DFT results

## MoO2Br2 [Fmm2]
rev-vdW-DF2 results
volume of the conventional unit cell: 452.4 Å³
number of atoms in the cell: 20
volume per atom: 22.62 Å³

## CaAlTa2O6 [Pmmm]
r2SCANh results
volume of the conventional unit cell: 454.0 Å³
number of formula units Z: 4

## Ru₂PtNiSi₄ [Amm2]
r2SCAN meta-GGA results
volume of the conventional unit cell (16 atoms): 208.7 Å³

## MgBe₃SiP₄ [P6₃mc]
r2SCAN meta-GGA results
volume of the conventional unit cell (Z = 2): 280.3 Å³
volume per atom: 15.57 Å³

## Ca2AuP [Cm]
r2SCAN meta-GGA results
volume of the conventional unit cell (8 atoms): 215.8 Å³

## SnGe4SiN8 [R3m]
GGA-PBEsol results
volume of the conventional unit cell (hexagonal axes): 428.9 Å³
number of atoms in the cell: 42

## ordered Hf₀.₂₅Zr₀.₇₅Se₂ [Cmmm]
GGA-PBEsol results
volume of the conventional unit cell: 540.5 Å³
number of atoms in the cell: 24
volume per atom: 22.52 Å³

## LaYPd₄ [F4̄3m]
r2SCAN meta-GGA results
volume of the conventional unit cell (Z = 4): 465.4 Å³
volume per atom: 19.39 Å³

## ordered ScGe₀.₅Sn₀.₅O₃ [R3]
MACE-MPA-0 (machine-learned potential) results
volume of the conventional unit cell (hexagonal axes, 30 atoms): 384.9 Å³
volume per atom: 12.83 Å³

## TiPt₈ [I4/mmm]
GGA-PBEsol results
volume of the conventional unit cell: 268.1 Å³
number of formula units Z: 2

## cubic perovskite lanthanum manganite
LAK results
volume of the conventional unit cell (5 atoms): 61.21 Å³
volume per atom: 12.24 Å³

## cristobalite-type germanium dioxide [P4₁2₁2]
HSE06 hybrid DFT results
volume of the conventional unit cell: 187.5 Å³
number of atoms in the cell: 12
volume per atom: 15.62 Å³

## HfZrCoNi [Amm2]
SevenNet-0 (machine-learned potential) results
volume of the conventional unit cell (8 atoms): 130.7 Å³
volume per atom: 16.34 Å³

## Pb₄SnSe₅ [I4/mmm]
GFN1-xTB (tight binding) results
volume of the conventional unit cell: 504.0 Å³
number of formula units Z: 2

## NaFe₃O₅ [C2/m]
r2SCAN+rVV10 results
volume of the conventional unit cell (Z = 4): 386.3 Å³
volume per atom: 10.73 Å³

## BInN₂ [I4̄2d]
r2SCAN meta-GGA results
volume of the conventional unit cell (16 atoms): 154.4 Å³